DFT results

Compound & Space group & Method & Remark & Magnetization M [μB per atom] \\
\hline
BaAu2Sb2 & P21/m & r²SCAN & - & 0.00 \\
GdIn17SnSe8S9 & P3m1 & r2SCAN+rVV10 & the magnetic order is undecided & 0.19 \\